Simulation summary

DFT-r2SCAN predicts that a (0001)-oriented surface of ordered Hf$_{0.5}$Zr$_{0.5}$ (space group No. 187) (slab: large) has a DFT-r2SCAN adsorption energy of atomic hydrogen of -1.27 eV.

DFT-r2SCAN predicts that a (001)-oriented surface of Hf$_8$N$_{15}$Sc$_6$ (space group No. 87) (slab: large) has a DFT-r2SCAN adsorption energy of atomic hydrogen of 0.12 eV.

DFT-r2SCAN gives Al$_4$Ta$_{11}$ (space group No. 10) a DFT-r2SCAN adsorption energy of atomic hydrogen of -1.24 eV.

DFT-r2SCAN predicts that a (001)-oriented surface of GeNi$_{12}$Sn$_2$Zn$_9$ (space group No. 25) has a DFT-r2SCAN adsorption energy of atomic hydrogen of -0.62 eV, a DFT-r2SCAN adsorption energy of atomic oxygen of 0.39 eV and an E$_{ads}$(H) − E$_{ads}$(O) (r2SCAN) of -1.01 eV.